Simulation summary

Crystal; Space group; Method; Refractive index at long wavelengths; Electronic permittivity; Refractive index at 589 nm; Birefringence at long wavelengths; Birefringence at 589 nm; Onset of direct absorption at 1 per μm [eV]
Na3In3RhO8; R-3m; r2SCAN shifted to the HSE06 gap; 2.02; 4.09; 2.15; 0.195; 0.035; 1.74